Calculated properties

We ran PET-MAD-S 1.6 (machine-learned potential) on W4Pt (space group R-3m, No. 166) and found that its K_0 is 280 GPa.
When C4H10N4Si (space group P21) is calculated with r²SCAN+rVV10, the K_0 is 9 GPa.
When Ti6CN2 (space group P42/mnm, No. 136) is calculated with r2SCAN, the K_0 is 209 GPa.
We ran r2SCAN on BaMg3In2 (space group C2/m, No. 12) and found that its K_0 is 35 GPa.
We ran r2SCAN on La3PtAl3Ge2 (space group P-62m, No. 189) and found that its K_0 is 76 GPa.
When MgCd3Te4 (space group I-42m) is calculated with r²SCAN+rVV10, the K_0 is 42 GPa.
We ran r2SCAN on Zr3MnRh2 (space group P4/mmm, No. 123) and found that its K_0 is 131 GPa.
When La2MgZn16 (space group R3m, No. 160) is calculated with r2SCAN, the K_0 is 84 GPa.
We ran PBEsol on BSi2As (space group I-42d, No. 122) and found that its K_0 is 111 GPa.
We ran r2SCAN on Sr6Fe(CN2)2N3 (space group P21212, No. 18) and found that its K_0 is 61 GPa.
We ran r2SCAN on monoclinic double perovskite Sr2HoSbO6 and found that its K_0 is 149 GPa.
When Sc2InSi2 (space group P4/mbm) is calculated with r2SCAN, the K_0 is 94 GPa.
We ran SevenNet-0 (machine-learned potential) on TiW2Sb (space group P42/mmc, No. 131) and found that its K_0 is 218 GPa.
When Sr5Ga2Al3Sn (space group P-6m2, No. 187) is calculated with r2SCAN, the K_0 is 40 GPa.
We ran r2SCAN on RhIrZnAl (space group F-43m, No. 216) and found that its K_0 is 226 GPa.
When MnCoGa2 (space group I4/mmm, No. 139) is calculated with r2SCAN, the K_0 is 130 GPa.